Calculated properties

r2SCAN meta-GGA gives Ag2 Mg7 [P-3m1] an interband ε2 (3 eV) of 4.1 and an interband ε2 (5 eV) of 0.82.

r2SCAN meta-GGA gives Au5 Cu6 In1 [Cmmm] an interband ε2 (0.5 eV) of 72, an interband ε2 (0.75 eV) of 28, an interband ε2 (1 eV) of 11, an interband ε2 (1.25 eV) of 5.4, an interband ε2 (1.5 eV) of 3.2 and an interband ε2 (2 eV) of 4.1.

r2SCAN meta-GGA gives Mo1 N1 Zr1 [P4/nmm] an interband ε2 (3 eV) of 19 and an interband ε2 (5 eV) of 12.

r2SCAN meta-GGA gives Ba1 Ga2 Zn1 [R-3m] an interband ε2 (3 eV) of 15 and an interband ε2 (5 eV) of 5.0.

r2SCAN meta-GGA predicts that B2 Co1 Ti2 [Cmmm] has an interband ε2 (0.5 eV) of 39, an interband ε2 (0.75 eV) of 30, an interband ε2 (1 eV) of 20, an interband ε2 (1.25 eV) of 22, an interband ε2 (1.5 eV) of 20 and an interband ε2 (2 eV) of 18.

r2SCAN meta-GGA gives ordered BaMg0.2Zn0.8 [P4/mmm] an interband ε2 (3 eV) of 4.1 and an interband ε2 (5 eV) of 2.5.

r2SCAN meta-GGA gives Cu1 Y1 Zn2 [Cmcm] an interband ε2 (0.5 eV) of 63, an interband ε2 (0.75 eV) of 53, an interband ε2 (1 eV) of 36, an interband ε2 (1.25 eV) of 23, an interband ε2 (1.5 eV) of 18 and an interband ε2 (2 eV) of 21.

r2SCAN+rVV10 predicts that As3 Cd4 Rb1 [R-3m] has an interband ε2 (3 eV) of 17 and an interband ε2 (5 eV) of 7.1.

r2SCAN meta-GGA gives Nb7Ga3 [C2/m] an interband ε2 (0.5 eV) of 68, an interband ε2 (0.75 eV) of 59, an interband ε2 (1 eV) of 49, an interband ε2 (1.25 eV) of 42, an interband ε2 (1.5 eV) of 40 and an interband ε2 (2 eV) of 28.

r2SCAN meta-GGA predicts that bcc metallic lithium has an interband ε2 (0.5 eV) of 0.00, an interband ε2 (0.75 eV) of 0.00, an interband ε2 (1 eV) of 0.00, an interband ε2 (1.25 eV) of 0.00, an interband ε2 (1.5 eV) of 0.00 and an interband ε2 (2 eV) of 0.00.

r2SCAN meta-GGA gives Sc3NSe [Cmcm] an interband ε2 (0.5 eV) of 26, an interband ε2 (0.75 eV) of 14, an interband ε2 (1 eV) of 17, an interband ε2 (1.25 eV) of 19, an interband ε2 (1.5 eV) of 17 and an interband ε2 (2 eV) of 10.

r2SCAN meta-GGA predicts that In4 Ni1 Sr1 [Cmcm] has an interband ε2 (0.5 eV) of 77, an interband ε2 (0.75 eV) of 48, an interband ε2 (1 eV) of 43, an interband ε2 (1.25 eV) of 36, an interband ε2 (1.5 eV) of 35 and an interband ε2 (2 eV) of 19.

r2SCAN meta-GGA predicts that Ca1 In5 Pt2 [Immm] has an interband ε2 (0.5 eV) of 35, an interband ε2 (0.75 eV) of 37, an interband ε2 (1 eV) of 40, an interband ε2 (1.25 eV) of 35, an interband ε2 (1.5 eV) of 30 and an interband ε2 (2 eV) of 22.

r2SCAN meta-GGA gives Fe1 Hf1 [Pm-3m] an interband ε2 (0.5 eV) of 42, an interband ε2 (0.75 eV) of 32, an interband ε2 (1 eV) of 30, an interband ε2 (1.25 eV) of 25, an interband ε2 (1.5 eV) of 23 and an interband ε2 (2 eV) of 20.

r2SCAN meta-GGA gives Er1 Mg1 [Pm-3m] an interband ε2 (0.5 eV) of 22, an interband ε2 (0.75 eV) of 18, an interband ε2 (1 eV) of 15, an interband ε2 (1.25 eV) of 20, an interband ε2 (1.5 eV) of 25 and an interband ε2 (2 eV) of 17.

r2SCAN meta-GGA gives Ag3 O12 Ti4 Y1 [Im-3] an interband ε2 (0.5 eV) of 0.03, an interband ε2 (0.75 eV) of 0.00, an interband ε2 (1 eV) of 0.01, an interband ε2 (1.25 eV) of 0.63, an interband ε2 (1.5 eV) of 2.1 and an interband ε2 (2 eV) of 5.0.